HSE run on L12 ErPt₃ finished: cell volume V (Z = 1) = 66.92 Å³
r2SCAN+SOC run on Y8C2BiPb3 (space group Amm2) finished: cell volume V (Z = 2) = 741.3 Å³
GGA-PBEsol run on Co₂CuIn₄Ni (space group Pmm2) finished: cell volume V = 120.4 Å³, number of atoms in the cell = 8
PET-MAD-S 1.6 (machine-learned potential) run on BaCuGe₂ (space group Cmcm) finished: cell volume V (16 atoms) = 359.8 Å³
HSE run on Al₂Mn₃O₁₂Si₃ (space group Ia-3d) finished: cell volume V (160 atoms) = 1566 Å³
r²SCAN run on Ca₄O₁₉Os₆ (space group I23) finished: cell volume V = 744.1 Å³, number of atoms in the cell = 58
r²SCAN run on LiPSe₂ (space group Cc) finished: cell volume V (Z = 4) = 349.3 Å³
rev-vdW-DF2 run on AlB2-type vanadium diboride (space group P6/mmm) finished: cell volume V (Z = 1) = 23.37 Å³
r²SCAN run on vacancy-ordered double perovskite K2PdCl6 (space group Fm-3m) finished: cell volume V (Z = 4) = 929.5 Å³, volume per atom = 25.82 Å³
SevenNet-l3i5 (machine-learned potential) run on Rh5Pt4 (space group I4/mmm) finished: cell volume V = 267.6 Å³, number of formula units Z = 2
MACE-MPA-0 (machine-learned potential) run on Ge₂O₈SnZr (space group P-1) finished: cell volume V (12 atoms) = 124.8 Å³
PBE+U run on CrF₇Na₂Pt (space group Cc) finished: cell volume V (44 atoms) = 622.2 Å³
GGA-PBEsol run on Li₂NaNbSe₄ (space group I-42m) finished: cell volume V = 366.9 Å³, number of atoms in the cell = 16
r²SCAN run on H₄LiNi₂ (space group Cmcm) finished: cell volume V (28 atoms) = 179.5 Å³
PET-OMat-S (machine-learned potential) run on BaGe2Si2 (space group P-3m1) finished: cell volume V (Z = 1) = 123.5 Å³
r²SCAN run on Br₇Cs₃S₂Ti₂ (space group Cmcm) finished: cell volume V (Z = 4) = 1872 Å³
r2SCAN+D4 run on BO₃Sb (space group Cc) finished: cell volume V = 312.2 Å³, number of atoms in the cell = 20, volume per atom = 15.61 Å³
r²SCAN run on YNi6P4 (space group P-6m2) finished: cell volume V = 134.1 Å³, number of atoms in the cell = 11
r²SCAN run on Heusler Fe₂SnTi finished: cell volume V (Z = 4) = 230.7 Å³
GGA-PBEsol run on CdSe₂Zn (space group Pmn2₁) finished: cell volume V = 200.2 Å³, number of formula units Z = 2
r²SCAN run on Hf2N2Po (space group P-4m2) finished: cell volume V (5 atoms) = 99.65 Å³, volume per atom = 19.93 Å³
r²SCAN run on CSn₃Y₅ (space group P6₃/mcm) finished: cell volume V = 456.3 Å³, number of atoms in the cell = 18, volume per atom = 25.35 Å³
r²SCAN run on Co₂CuPd₆ (space group P-6m2) finished: cell volume V = 126.4 Å³, number of formula units Z = 1, volume per atom = 14.04 Å³
HSE run on AgCaEuMg (space group F-43m) (remark: not the ground state) finished: cell volume V (16 atoms) = 489.2 Å³